{"compound": "CuAu(101) on Cu2O(111) (cuprite structure)", "method": "r2SCAN+rVV10 with HSE06 band edges", "φBn [eV]": 1.11}